Computed values

NSc₂ (space group No. 194) by r²SCAN → unit-cell volume (Z = 2) 96.48 Å³
F₄FeRb₂ (space group No. 139) by HSE → unit cell volume 247.8 Å³, number of atoms in the cell 14
BBaBiO₆Te (space group No. 146) by r²SCAN → volume of the unit cell (hexagonal axes) 481.5 Å³, number of formula units Z 3
S₄SeSn₅ (space group No. 12) by SevenNet-l3i5 (machine-learned potential) → unit cell volume 509.7 Å³, number of formula units Z 2
As₂BaCaLi₂ (space group No. 164) by r²SCAN → unit-cell volume 141.7 Å³, number of formula units Z 1
Ni₅Pt₆Ti (space group No. 12) by r²SCAN → cell volume (Z = 2) 322.6 Å³, volume per atom 13.44 Å³
CuZn₁₃ (space group No. 12) by r²SCAN → conventional cell volume 395.1 Å³, number of formula units Z 2
CaCu₂S₂ (space group No. 164) by HSE → volume of the conventional unit cell 87.40 Å³, number of formula units Z 1
HfSnO4 (space group P-4m2) by MACE-MPA-0 (machine-learned potential) → volume of the unit cell (Z = 1) 69.04 Å³
Te₃Ti₂ (space group No. 148) by PET-OMat-S (machine-learned potential) → volume of the unit cell (hexagonal axes, Z = 6) 768.8 Å³, volume per atom 25.63 Å³
Al₄In₂O₉ (space group No. 165) by r²SCAN → unit-cell volume (30 atoms) 294.9 Å³
B₄Mn₃O₁₂Sr (space group No. 5) by r2SCAN+U → unit-cell volume (40 atoms) 401.2 Å³
C15 Mn₂Pu (space group No. 227) by GGA-PBE → unit cell volume (24 atoms) 372.2 Å³, volume per atom 15.51 Å³
bismuth oxyselenide (space group No. 139) by r²SCAN → unit cell volume (Z = 2) 186.5 Å³
Sr6Al2O (space group Fm-3m) by r²SCAN → unit cell volume 1191 Å³, number of atoms in the cell 36, volume per atom 33.07 Å³
As₂K₃S₈Sm (space group No. 15) by B3LYP → unit cell volume (Z = 4) 1733 Å³